According to DFT-PBEsol, ordered Ga$_{0.5}$Al$_{0.5}$P (space group No. 160) has a unit cell volume (hexagonal axes) of 246.5 Å³ and a number of atoms in the cell of 12.

At the DFT-PBEsol level, HfGeSi2O8 (space group C222) shows a volume of the conventional unit cell (Z = 2) of 249.7 Å³.

According to DFT-r2SCAN, Ti$_5$Ta$_2$C$_2$N$_6$ (space group No. 12) has a volume of the conventional unit cell of 312.3 Å³ and a number of atoms in the cell of 30.

According to r2SCAN+SOC, tetragonal scheelite bismuth orthovanadate has a unit-cell volume (Z = 4) of 305.5 Å³.

According to PET-OMAD-S (machine-learned potential), C15 TaV$_2$ has a conventional cell volume (Z = 8) of 350.1 Å³.

According to DFT-r2SCAN, TlAcO$_3$ (space group No. 62) has a unit cell volume of 319.0 Å³ and a number of atoms in the cell of 20.

According to rVV10, NaH3Se2O6 (space group P21/c) has a volume of the conventional unit cell of 282.7 Å³ and a number of atoms in the cell of 24.

According to DFT-PBEsol, Sc$_3$Ir$_3$Rh$_3$AlGa$_2$ (space group No. 44) has a volume of the conventional unit cell of 351.9 Å³, a number of atoms in the cell of 24 and a volume per atom of 14.66 Å³.

According to MACE-MPA-0 (machine-learned potential), 1T-RhTe2 (space group P-3m1) has a cell volume V of 75.96 Å³ and a number of atoms in the cell of 3.

According to DFT-HSE06, Co$_2$NiAl (space group No. 123) has a volume of the unit cell (Z = 1) of 46.99 Å³ and a volume per atom of 11.75 Å³.

According to DFT-r2SCAN, Ni4In7Sn (space group P-43m) has a unit cell volume (12 atoms) of 234.8 Å³.

At the AM05 level, ZnRh$_3$ (space group No. 187) shows a cell volume V (4 atoms) of 53.59 Å³.

According to DFT-r2SCAN, Li$_2$AuF$_6$ (space group No. 12) has a unit cell volume of 194.8 Å³, a number of formula units Z of 2 and a volume per atom of 10.82 Å³.

According to r2SCAN+rVV10, SnC2N2S2 (space group P-1) has a conventional cell volume (14 atoms) of 272.8 Å³.

According to DFT-PBE, Sr2ZrTiO6 (space group I4/m) has a unit cell volume of 263.3 Å³ and a number of atoms in the cell of 20.

At the rigid-ion Morse (force field) level, ZrGe$_3$O$_8$ (space group No. 3) shows a unit cell volume of 121.6 Å³ and a number of atoms in the cell of 12.